trigonal actinium oxide (P3̄m1, trigonal); r2SCAN (remark: without LO-TO splitting); top optical phonon 421 cm⁻¹
Ca3AgAu2 (Cmmm); r2SCAN; states at Fermi level with spin-orbit coupling 0.60 per eV per atom
cubic FeMoSb (F4̄3m, cubic); r2SCAN; nearest neighbours (Fe–Sb) 2.54 Å; nearest neighbours (Mo–Fe) 2.54 Å
tetragonal Ga₅In₃ (P4/mmm, tetragonal); r2SCAN; plasma frequency 10.07 eV; rms Fermi velocity 14.8 ×10⁵ m/s; resistivity times mean free path 7.55 ×10⁻¹⁶ Ω m²; lowest plasma frequency 9.53 eV; highest plasma frequency 10.33 eV; resistivity times mean free path along best axis 7.14 ×10⁻¹⁶ Ω m²
orthorhombic GaRuLa (Pnma, orthorhombic); r2SCAN; electrons per atom (filled shells, Ga 4s) 1.1; band centre from the Fermi level (filled shells, Ga 4s) -6.52 eV; electrons per atom (filled shells, Ga 4p) 1.9; band centre from the Fermi level (filled shells, Ga 4p) -2.65 eV
monoclinic Ba₂OsO₆H (Cm, monoclinic); r2SCAN; Neel temperature 14 K; mean field temperature 22 K; Curie Weiss temperature -35 K; magnon bandwidth 15 meV; fastest magnon speed 10 km/s; slowest magnon speed 3.4 km/s
Sc4Nb4(PO4)8(SO4)3(SeO4) (P1); r2SCANh; calculated band gap 4.0 eV
orthorhombic CuK₂P (Cmcm, orthorhombic); r2SCAN+rVV10; quadrupole coupling size (Cu) 53.9 MHz; highest NQR line (Cu) 27.0 MHz; field gradient Vzz (P) -0.166 ×10²¹ V/m²; field gradient's asymmetry (P) 0.97